DFT results

rhombohedral In2Zn2S5 (space group R3m, No. 160)
functional: revTPSS
volume of the conventional unit cell (hexagonal axes): 598.6 Å³
number of formula units Z: 3
volume per atom: 22.17 Å³

monoclinic PbZn3SSe2Te (space group Pm, No. 6)
functional: PET-OMAD-S (machine-learned potential)
volume of the conventional unit cell: 208.9 Å³
number of atoms in the cell: 8

orthorhombic NbZrP (space group Pnma, No. 62)
functional: DFT (r2SCAN)
volume of the conventional unit cell: 205.1 Å³
number of atoms in the cell: 12

tetragonal PdAu (space group I4_1/amd, No. 141)
functional: TM
volume of the conventional unit cell: 126.9 Å³
number of atoms in the cell: 8

tetragonal BiLa2As (space group P4/mmm, No. 123)
functional: DFT (r2SCAN)
volume of the conventional unit cell: 133.6 Å³
number of formula units Z: 1

Mn5Pd2 (space group Immm)
functional: DFT (r2SCAN)
volume of the conventional unit cell: 206.5 Å³
number of formula units Z: 2

tetragonal AgAl3 (space group P4/mmm, No. 123)
functional: DFT (PBE)
volume of the conventional unit cell: 67.07 Å³
number of formula units Z: 1

trigonal Hf2ScN3 (space group P-3m1, No. 164)
functional: DFT (r2SCAN)
volume of the conventional unit cell: 69.06 Å³
number of atoms in the cell: 6

triclinic WScO4 (space group P-1, No. 2)
functional: r²SCAN+U
volume of the conventional unit cell: 139.6 Å³
number of atoms in the cell: 12
volume per atom: 11.63 Å³

trigonal Ga4TiC4 (space group P-3m1, No. 164)
functional: DFT (PBEsol)
volume of the conventional unit cell: 209.2 Å³
number of atoms in the cell: 18
volume per atom: 11.62 Å³

In4AlP5 (space group R3m)
functional: SevenNet-0+D3(BJ) (machine-learned potential)
volume of the conventional unit cell (hexagonal axes, 30 atoms): 731.1 Å³

trigonal ZrLi2N2 (space group P-3m1, No. 164)
functional: DFT (r2SCAN)
volume of the conventional unit cell (Z = 1): 50.65 Å³
volume per atom: 10.13 Å³

trigonal PbGe4C (space group P3m1, No. 156)
functional: DFT (r2SCAN)
volume of the conventional unit cell (Z = 1): 125.5 Å³

L10 TiGa (space group P4/mmm)
functional: DFT (r2SCAN)
volume of the conventional unit cell: 30.99 Å³
number of formula units Z: 1
volume per atom: 15.50 Å³

tetragonal Al2GaIn3P6 (space group P-4m2, No. 115)
functional: DFT (PBEsol)
volume of the conventional unit cell: 272.5 Å³
number of formula units Z: 1
volume per atom: 22.71 Å³

cubic GaMn2Ge (space group Fm-3m, No. 225)
functional: hybrid DFT (HSE06)
volume of the conventional unit cell: 275.2 Å³
number of atoms in the cell: 16
volume per atom: 17.20 Å³

tetragonal ZnCu2SiTe4 (space group I-42m, No. 121)
functional: HSE06+D3
volume of the conventional unit cell: 408.2 Å³
number of formula units Z: 2

rhombohedral V3Ca4O7 (space group R-3, No. 148)
functional: hybrid DFT (HSE06)
volume of the conventional unit cell (hexagonal axes, 84 atoms): 996.2 Å³

rock-salt SnTe (space group Fm-3m, No. 225)
functional: DFT (PBEsol)
volume of the conventional unit cell: 248.9 Å³
number of atoms in the cell: 8
volume per atom: 31.12 Å³

orthorhombic Mo8N5 (space group Cmmm, No. 65)
functional: DFT (PBE)
volume of the conventional unit cell (26 atoms): 302.2 Å³
volume per atom: 11.62 Å³

tetragonal Hf3CN2 (space group I4/mmm, No. 139)
functional: DFT (r2SCAN)
volume of the conventional unit cell: 142.8 Å³
number of formula units Z: 2
volume per atom: 11.90 Å³

monoclinic Cu3Ag3Co2 (space group C2/m, No. 12)
functional: MACE-MPA-0 (machine-learned potential)
volume of the conventional unit cell: 227.2 Å³
number of formula units Z: 2
volume per atom: 14.20 Å³

rhombohedral Bi3Mn2V (space group R-3c, No. 167)
functional: r²SCAN+rVV10
volume of the conventional unit cell (hexagonal axes): 852.8 Å³
number of formula units Z: 6
volume per atom: 23.69 Å³

Hg2Cd (space group P6/mmm)
functional: DFT (r2SCAN)
volume of the conventional unit cell: 76.77 Å³
number of formula units Z: 1

triclinic MnLi2F5 (space group P-1, No. 2)
functional: r²SCAN+rVV10
volume of the conventional unit cell: 165.4 Å³
number of formula units Z: 2
volume per atom: 10.34 Å³

trigonal Sn2CuAu (space group P-3m1, No. 164)
functional: DFT (PBE)
volume of the conventional unit cell: 85.74 Å³
number of atoms in the cell: 4

BiAlPAs (space group P3m1)
functional: DFT (PBE)
volume of the conventional unit cell (4 atoms): 113.6 Å³

Pt2GeSi (space group P21/m)
functional: DFT (PBE)
volume of the conventional unit cell: 129.8 Å³
number of formula units Z: 2

HfPt2Ni (space group P4/mmm)
functional: DFT-LDA
volume of the conventional unit cell: 57.65 Å³
number of formula units Z: 1
volume per atom: 14.41 Å³

hexagonal In3Rh2NiY3 (space group P-62m, No. 189)
functional: DFT (r2SCAN)
volume of the conventional unit cell (9 atoms): 185.6 Å³

cubic TiCaO3 (space group Pm-3m, No. 221)
functional: hybrid DFT (HSE06)
volume of the conventional unit cell (Z = 1): 56.70 Å³

monoclinic ScInN2 (space group Cm, No. 8)
functional: DFT (r2SCAN)
volume of the conventional unit cell: 238.6 Å³
number of formula units Z: 4
volume per atom: 14.91 Å³